Computed values

[DFT (PBEsol)] tetragonal ordered LiIn0.5Ga0.5Te2 in I-42m, No. 121: unit cell volume = 489.3 Å³, number of atoms in the cell = 16, volume per atom = 30.58 Å³
[r2SCAN+SOC] hexagonal BaPd2Ga in P6_3/mmc, No. 194: volume of the conventional unit cell = 189.4 Å³, number of formula units Z = 2, volume per atom = 23.68 Å³
[DFT (PBEsol)] rhombohedral Au2Zn3 in R-3m, No. 166: volume of the unit cell (hexagonal axes, 15 atoms) = 227.4 Å³
[r2SCAN+D4] monoclinic HAsO2 in P2_1/c, No. 14: volume of the conventional unit cell = 195.7 Å³, number of formula units Z = 4
[DFT (PBE)] La in Im-3m: unit cell volume (2 atoms) = 75.91 Å³
[HSE06+D3] monoclinic Hf4S5SeTe2 in Pm, No. 6: conventional cell volume = 306.8 Å³, number of formula units Z = 1, volume per atom = 25.56 Å³
[MACE-MPA-0+D3(BJ) (machine-learned potential)] hexagonal LaBr3 in P63/m: unit cell volume = 244.2 Å³, number of atoms in the cell = 8
[DFT (PBE)] cubic Fe in Im-3m, No. 229: unit cell volume = 23.02 Å³, number of atoms in the cell = 2
[r2SCAN0] Cs(PF6)Ar2 in Fm-3m: cell volume (Z = 4) = 806.0 Å³
[DFT (r2SCAN)] Pd3NiSi4 in Pm: volume of the unit cell (8 atoms) = 112.8 Å³
[r2SCAN+U] rhombohedral CsCrF6 in R-3m, No. 166: cell volume (hexagonal axes) = 420.7 Å³, number of atoms in the cell = 24
[hybrid DFT (HSE06)] trigonal DyMn2O6 in P-31m, No. 162 (remark: not the ground state; doubtful: the cell isn't fully relaxed): conventional cell volume (Z = 1) = 96.34 Å³, volume per atom = 10.70 Å³
[DFT (r2SCAN)] Rb2AlH3 in P63mc: unit-cell volume (12 atoms) = 291.1 Å³
[DFT (r2SCAN)] rhombohedral Na3LuO2F2 in R-3m, No. 166: conventional cell volume (hexagonal axes, 24 atoms) = 303.8 Å³
[MACE-MPA-0 (machine-learned potential)] chalcopyrite MgGeAs2: unit cell volume = 410.2 Å³, number of formula units Z = 4, volume per atom = 25.64 Å³
[SevenNet-0 (machine-learned potential)] K2NaZnF6 in Fm-3m: conventional cell volume (40 atoms) = 605.8 Å³, volume per atom = 15.14 Å³
[MACE-MPA-0 (machine-learned potential)] cubic NaSrTiBiO6 in F-43m, No. 216: volume of the unit cell = 537.9 Å³, number of formula units Z = 4
[r2SCAN+rVV10] orthorhombic CsNbS3 in Cmc2_1, No. 36: unit cell volume = 565.0 Å³, number of atoms in the cell = 20, volume per atom = 28.25 Å³
[rigid-ion Morse (force field)] rhombohedral MgAl2TiO6 in R-3, No. 148: cell volume V (hexagonal axes, 30 atoms) = 300.5 Å³
[DFT (r2SCAN)] orthorhombic TiBN2 in Pmc2_1, No. 26: cell volume V = 69.76 Å³, number of atoms in the cell = 8, volume per atom = 8.720 Å³
[DFT (r2SCAN)] tetragonal Sc2FeAu in P4/mmm, No. 123: cell volume V = 71.24 Å³, number of atoms in the cell = 4, volume per atom = 17.81 Å³
[r2SCAN+rVV10] UCl2F2 in C2/m: cell volume V (Z = 4) = 438.2 Å³
[r2SCAN0] rhombohedral Li3AlF6 in R3, No. 146: cell volume (hexagonal axes) = 269.7 Å³, number of formula units Z = 3, volume per atom = 8.990 Å³
[PET-MAD-S 1.6 (machine-learned potential)] monoclinic Si2C in Pm, No. 6: unit cell volume (Z = 4) = 159.0 Å³, volume per atom = 13.25 Å³